the Bethe-Salpeter equation (on r2SCAN's bands) gives trigonal BaB<sub>3</sub>N<sub>3</sub>F<sub>2</sub> (No. 147) a BSE-calculated electron–hole binding energy of the lowest-lying spin-singlet exciton of 1.168 eV, an E(first bright exciton) − E(S<sub>1</sub>) of 28 meV, a splitting between the lowest singlet and the first non-dark singlet of 28 meV, a total oscillator strength f<sub>tot</sub> of the first bright exciton of 12.61 per nm³, an oscillator strength of the first bright exciton along its strongest polarization direction of 18.9 per nm³ and a singlet–triplet exchange splitting of the lowest exciton of 117.2 meV.